1. Ag2HgSe2 (C2/m): r²SCAN+rVV10 unit cell volume (10 atoms) 245.5 Å³
2. PGO (Pb<sub>5</sub>Ge<sub>3</sub>O<sub>11</sub>) (P3): DFT-r2SCAN unit cell volume 982.1 Å³, number of formula units Z 3
3. FeO<sub>4</sub>Pt (I4<sub>1</sub>md): r²SCAN+U conventional cell volume (24 atoms) 256.8 Å³
4. Al<sub>8</sub>Ni<sub>6</sub>Pt<sub>4</sub>TiZn (I4/mmm): DFT-r2SCAN unit cell volume 514.0 Å³, number of atoms in the cell 40
5. Al<sub>2</sub>BiLa<sub>3</sub>O<sub>9</sub> (P4/mmm): DFT-PBE cell volume V 199.9 Å³, number of formula units Z 1
6. ferroelectric tin hypothiodiphosphate: DFT-r2SCAN cell volume (Z = 2) 492.4 Å³, volume per atom 24.62 Å³
7. Be<sub>13</sub>Ca (Fm-3c): DFT-r2SCAN cell volume V 1076 Å³, number of atoms in the cell 112
8. hafnium tungstate (HfW<sub>2</sub>O<sub>8</sub>) (P-3m1): SevenNet-l3i5+D3(BJ) (machine-learned potential) cell volume V (11 atoms) 182.3 Å³
9. PbV2O6 (Pnma): DFT-PBEsol cell volume V (36 atoms) 448.9 Å³
10. TaMoN2 (P3m1): DFT-r2SCAN cell volume (Z = 8) 333.8 Å³
11. BaBi<sub>4</sub>CaLi<sub>2</sub> (Imma): DFT-r2SCAN unit cell volume 979.1 Å³, number of formula units Z 4
12. SrZn3Ag2 (P6/mmm): DFT-r2SCAN volume of the conventional unit cell 117.4 Å³, number of formula units Z 1, volume per atom 19.57 Å³